Simulation summary

1. BiCu$_{3}$S$_{4}$ [I$\bar{4}$2m], (110) surface plane, BiCuS$_{2}$ termination above S: DFT-r2SCAN E$_{vac}$ − E$_{F}$ 4.9 eV
2. amorphous Ag$_{0.15}$Ge$_{0.09}$Te$_{0.56}$S$_{0.2}$: r²SCAN+rVV10 (remark: a learned potential made the glass) mass density (ρ) 5.63 g/cm³
3. BiCuSCl$_{2}$ [Cmcm]: HSE06+SOC intrinsic Seebeck coefficient at 600 K with DOS scattering -904 μV/K, intrinsic Seebeck coefficient at 900 K with DOS scattering -620 μV/K
4. CaLaGa [P6$_{3}$/mmc]: DFT-r2SCAN average Ca Bader charge 1.18 e, average La Bader charge 1.03 e, average Ga Bader charge -2.21 e
5. beta-cadmium oxalate, holes: r²SCAN+SOC 300 K Seebeck coefficient when doped to 1e+18 carriers per cubic centimeter 730 μV/K, 300 K Seebeck coefficient when doped to 1e+19 carriers per cubic centimeter 531 μV/K, 300 K Seebeck coefficient when doped to 1e+20 carriers per cubic centimeter 334 μV/K, 300 K Seebeck coefficient when doped to 1e+21 carriers per cubic centimeter 141 μV/K
6. C15 ScNi$_{2}$(100)/cubic TiN(100) junction: r²SCAN+rVV10 work of separation (WoS) 2.45 J/m^2, d$_{min}$ (film–substrate) 1.89 Å, work function of ScNi$_{2}$ minus that of TiN 1.51 eV
7. TaNbB [Cmcm], (110) surface, ending in Nb over Ta: DFT-r2SCAN directionally averaged tensile surface stress 1.9 N/m
8. MnSc2SnO6 [R3]: r²SCAN+U root-mean-square displacement of manganese along the c axis at 298 K 0.085 Å, 298 K rms displacement ⟨u_⊥c²⟩^(1/2) of manganese atoms 0.074 Å, root-mean-square displacement of scandium along the c axis at 298 K 0.068 Å, 298 K rms displacement ⟨u_⊥c²⟩^(1/2) of scandium atoms 0.065 Å, root-mean-square displacement of tin along the c axis at 298 K 0.062 Å, 298 K rms displacement ⟨u_⊥c²⟩^(1/2) of tin atoms 0.058 Å
9. In2Al4As5Sb [P3m1]: TASK calculated E$_{g}$ 1.7 eV
10. C16H15NO5 [P21]: r²SCAN+rVV10 shifted to the HSE06 gap refractive index along the b axis at 589 nm 1.71, index of refraction at 29° to the a-axis for a wavelength of 589 nm 1.76, refractive index n for 589 nm light polarised at 33° to the c axis 1.88
11. MgZn$_{2}$O$_{3}$ [I$\bar{4}$m2], -2.25% biaxial strain in the (110) plane: DFT-PBEsol strain energy 4.181 meV/atom, average in-plane stress (tensile positive) -2.506 GPa
12. GdAuGe [P6$_{3}$mc]: DFT-HSE06 calculated E$_{g}$ 0.0 eV